At the rev-vdW-DF2 level, tetragonal Ba-Ag-In compound Ba4AgIn [No. 123] shows a calculated Eg of 0.00 eV.

As measured, HfTiO4 (orthorhombic, Pbcn) has an optical gap of 3.42 eV (film, annealed, indirect allowed transition, XPS Hf:Ti 0.38:0.62, optical absorption). At the HSE06 level, HfTiO4 [Pmmn] shows a calculated Eg of 3.72 eV.

At the r2SCAN level, tetragonal Sc-Co-Ag compound Sc2CoAg [No. 123] shows a calculated Eg of 0.00 eV.

According to GW (G0W0 from r²SCAN), rhombohedral indium scandium oxide InScO3 [No. 161] has a calculated Eg of 4.50 eV.

According to HSE06, orthorhombic BaCuO2Br [No. 63] has a calculated Eg of 2.65 eV.

According to PBEsol0, tetragonal magnesium cadmium telluride MgCdTe2 [No. 115] (+1.5% biaxial strain parallel to (001)) has a calculated Eg of 2.73 eV.

According to r²SCAN+rVV10, orthorhombic Er(OH)Se [No. 62] (remark: 4f levels left out) has a calculated Eg of 2.95 eV.

According to HSE12s, a freestanding sheet of trigonal hafnium tin selenide HfSn2Se6 [No. 162] (1 ML) has a calculated Eg of 1.17 eV.

According to r2SCAN, tetragonal Ga-Sn compound Ga6Sn [No. 125] has a calculated Eg of 0.00 eV.

According to HSE06, tetragonal Cs-Ba-Sr-Bi compound Cs4BaSr3Bi4 [No. 121] has a calculated Eg of 1.18 eV.

At the r²SCAN+U level, orthorhombic iron gallium oxide Fe3GaO6 [No. 33] shows a calculated Eg of 2.22 eV.

According to r2SCAN, monoclinic Na2ScBiSe2S2 [No. 10] has a calculated Eg of 1.91 eV.

At the r2SCAN level, triclinic gallium molybdenum oxide GaMo3O6 [No. 2] shows a calculated Eg of 0.00 eV.

According to HSE06, monoclinic Cd4Hg2S3TeSe2 [No. 8] (-3.6% biaxial strain parallel to (001)) has a calculated Eg of 0.55 eV.

According to HSE06, tetragonal Pt-Fe-Ga compound Pt4Fe4Ga [No. 139] has a calculated Eg of 0.00 eV.

At the r²SCAN+SOC level, hexagonal hafnium zirconium ruthenium nitride HfZr2RuN4 [No. 187] shows a calculated Eg of 0.00 eV.